DFT results

Calculations on Sc2Sb [P4/nmm] with DFT (r2SCAN) (remark: the magnetic order is undecided) yield a total magnetic moment of 0.41 μB/formula unit.
With DFT (r2SCAN), we obtain for AlAuCa [Pnma, orthorhombic] a total magnetic moment of 0.00 μB/formula unit.
With r²SCAN+rVV10, we obtain for Li$_2$MgS$_4$Sn [Pmn2$_1$, orthorhombic] a total magnetic moment of 0.00 μB/formula unit.
With DFT-PBE, we obtain for F$_6$NaRb$_2$Rh [Fm-3m, cubic] a total magnetic moment of 0.00 μB/formula unit.
Calculations on Cr$_8$V [I4/mmm, tetragonal] with DFT (r2SCAN) yield a total magnetic moment of 0.00 μB/formula unit.
Calculations on magnesium scandium selenide (MgSc$_2$Se$_4$) [P2$_1$/c, monoclinic] with DFT (r2SCAN) yield a total magnetic moment of 0.00 μB/formula unit.
Calculations on O$_8$S$_2$TlV [P-1, triclinic] with PBE+U (remark: another spin order may be lower) yield a total magnetic moment of 2.00 μB/formula unit.
With DFT (r2SCAN), we obtain for Mn2FePtNi2 [P4mm] (remark: another spin order may be lower) a total magnetic moment of 12.74 μB/formula unit.
Calculations on BrClCsInO$_3$Te [P2$_1$/c, monoclinic] with hybrid DFT (HSE06) yield a total magnetic moment of 0.00 μB/formula unit.
With DFT (r2SCAN), we obtain for Ca2Ru2O7 [Fd-3m] a total magnetic moment of 0.00 μB/formula unit.
With rev-vdW-DF2, we obtain for tetratin triphosphide (Sn$_4$P$_3$) [R-3m, rhombohedral] a total magnetic moment of 0.00 μB/formula unit.
Calculations on Zr2V2O [Fd-3m] with DFT-PBEsol yield a total magnetic moment of 0.00 μB/formula unit.
With DFT-PBEsol, we obtain for AsNdOZn [R-3m, rhombohedral] (remark: 4f moments left out) a total magnetic moment of 0.00 μB/formula unit.
With DFT (r2SCAN), we obtain for AgCa [Cmcm, orthorhombic] a total magnetic moment of 0.00 μB/formula unit.
With optB86b-vdW, we obtain for Th2FeReB8 [Amm2] (remark: another spin order may be lower) a total magnetic moment of 1.69 μB/formula unit.
Calculations on CoFe$_2$Ni$_2$ [I4mm, tetragonal] with PW91 (remark: another spin order may be lower) yield a total magnetic moment of 7.58 μB/formula unit.